DFT results

PbCd<sub>2</sub>SeTe<sub>2</sub> in P3m1 by hybrid DFT (HSE06) -> unit cell volume (Z = 2) 439.9 Å³, volume per atom 36.65 Å³
LuYCo<sub>4</sub> in F-43m by DFT-PBE -> cell volume 360.1 Å³, number of atoms in the cell 24
Na<sub>2</sub>ZnSnO<sub>4</sub> in P2/m by r2SCAN+rVV10 -> conventional cell volume 90.24 Å³, number of formula units Z 1
Ti3Ir in Fm-3m by r2SCAN+SOC -> cell volume V (16 atoms) 245.6 Å³
BaSrPI in R3m by DFT-PBEsol -> conventional cell volume (hexagonal axes, 12 atoms) 431.4 Å³
Co<sub>5</sub>Pt<sub>6</sub>Ni in Immm by EAM (force field) -> volume of the unit cell (24 atoms) 308.1 Å³, volume per atom 12.84 Å³
Ti3MoCo2Si2Ge in Pm by BEEF-vdW -> volume of the unit cell (9 atoms) 125.6 Å³
rock-salt manganese(II) oxide by r2SCAN+U -> unit cell volume 87.60 Å³, number of formula units Z 4
NaScS2 in Fd-3m by DFT (r2SCAN) -> unit cell volume (Z = 16) 1270 Å³
Au<sub>5</sub>Ag in P-6m2 by DFT (r2SCAN) -> conventional cell volume 104.9 Å³, number of formula units Z 1
LaYTe<sub>6</sub> in Amm2 by PBE+D3(BJ) -> cell volume V 481.0 Å³, number of formula units Z 2
Bi2Ge2Sb2Se3 in P-3m1 by r2SCAN+D4 -> conventional cell volume (9 atoms) 265.5 Å³
ScGe<sub>2</sub>BiTe<sub>5</sub> in P3m1 by r2SCAN+rVV10 -> unit cell volume 266.9 Å³, number of atoms in the cell 9
La<sub>3</sub>LuSc<sub>2</sub>O<sub>9</sub> in P3m1 by DFT (r2SCAN) -> cell volume V (15 atoms) 210.6 Å³
ScZrRh<sub>2</sub> in P4/mmm by OFR2 -> volume of the conventional unit cell (4 atoms) 67.67 Å³, volume per atom 16.92 Å³
Ge<sub>2</sub>SSe in R-3m by DFT-PBEsol -> volume of the conventional unit cell (hexagonal axes) 485.6 Å³, number of formula units Z 6
Sc<sub>4</sub>Au<sub>3</sub>Cu in P4/mmm by MACE-MPA-0 (machine-learned potential) -> cell volume (Z = 1) 153.3 Å³, volume per atom 19.16 Å³
FeMnPtAu<sub>5</sub> in Pmm2 by DFT-PBEsol -> volume of the conventional unit cell (Z = 1) 126.3 Å³, volume per atom 15.79 Å³
MnAlSi in Pnma by HSEsol -> unit-cell volume (12 atoms) 138.1 Å³, volume per atom 11.50 Å³
Lu<sub>3</sub>BO<sub>6</sub> in Cmc2<sub>1</sub> by hybrid DFT (HSE06) -> unit cell volume (40 atoms) 462.8 Å³
HfFe<sub>5</sub>Sn<sub>2</sub>Ge<sub>2</sub> in Cm by MACE-MPA-0 (machine-learned potential) -> conventional cell volume (20 atoms) 323.5 Å³
purple gold (AuAl<sub>2</sub>) by DFT (r2SCAN) -> volume of the unit cell 216.5 Å³, number of formula units Z 4
CsRbK<sub>2</sub>MgAs<sub>2</sub> in R3m by hybrid DFT (HSE06) -> cell volume V (hexagonal axes, 21 atoms) 907.9 Å³, volume per atom 43.23 Å³
NaAl<sub>4</sub>W<sub>3</sub>Re<sub>4</sub>O<sub>27</sub> in Pc by DFT (r2SCAN) -> unit cell volume (Z = 2) 1014 Å³, volume per atom 13.00 Å³